Calculated properties

crystal  space group  case  experiment  functional  result
Cd2OSe  I-42d  N on O's site, in the growth that favours it most  -  r2SCAN with HSE06 band edges  energy of defect formation with the Fermi level at the gap centre 2.95 eV
tetragonal Bi2LaO4Br  P4/mmm, no. 123  -  -  r2SCAN  mean Bader basin volume V_Bader of La 17.6 Å³; mean Bader basin volume V_Bader of Bi 20.7 Å³; mean Bader basin volume V_Bader of O 13.9 Å³; mean Bader basin volume V_Bader of Br 34.0 Å³
orthorhombic V4Mn3Ir intermetallic  Pmmm, no. 47  -  -  r2SCAN  average imaginary part of the interband relative permittivity (800–2500 nm) 35
Sc2Ni3  Cmce  -  -  r2SCAN  single-crystal elastic constant C11 195 GPa; single-crystal elastic constant C12 91.2 GPa; single-crystal elastic constant C13 108 GPa; single-crystal elastic constant C22 169 GPa; single-crystal elastic constant C23 116 GPa; single-crystal elastic constant C33 174 GPa
monoclinic U3Tl2SbO12  C2/m, no. 12  -  -  r2SCAN+U  formation energy per atom -2.6 eV atom⁻¹
rhombohedral scandium hafnium telluride ScHf3Te8  R-3m, no. 166  -  -  r2SCAN+rVV10  λ at the reflectance dip 400 nm; reflectance at the dip minimum 21 %
trigonal NaMn(SCN)3·3H2O  P-3, no. 147  -  -  r2SCAN+rVV10  S-projected mean phonon frequency 241 cm⁻¹
monoclinic AgSb3S6  P2_1/m, no. 11  -  -  r2SCAN  NN Sb–S separation 2.46 angstrom; NN Ag–S separation 2.49 angstrom
SiO2  Fd-3m  -  refractive index = 1.479 (high cristobalite (cubic), at 589 nm); SiO2 (α-quartz, P3121): electronic permittivity = 2.4  r2SCAN shifted to the HSE06 gap  zero-frequency electronic refractive index 1.40; high-frequency dielectric constant 1.97; n at 589 nm 1.41; Abbe value 88; E_onset (direct absorption, α = 1/μm) 9.12 eV; computed blueshift of the absorption onset from the bandgap 1.95 eV
PbCd3S4  Cm  +2% biaxial strain in the (100) plane  -  PBEsol  lowest q = 0 optical phonon frequency ν_opt (minus sign if imaginary) 31.99 cm⁻¹
monoclinic manganese titanium sulfide MnTi4S8  C2/m, no. 12  -  -  r2SCAN  number of electrons in occupied 3d states per Mn atom 5.3; band center ε_3d − EF of occupied Mn states -3.54 eV; number of electrons in occupied 3d states per Ti atom 2.7; band center ε_3d − EF of occupied Ti states -3.49 eV; number of electrons in occupied 3p states per S atom 4.7; band center ε_3p − EF of occupied S states -3.78 eV
BiGa2IrO8  Cmmm  -  -  r2SCAN  mean Bader basin volume V_Bader of Bi 12.7 Å³; mean Bader basin volume V_Bader of Ga 7.2 Å³; mean Bader basin volume V_Bader of Ir 11.0 Å³; mean Bader basin volume V_Bader of O 11.9 Å³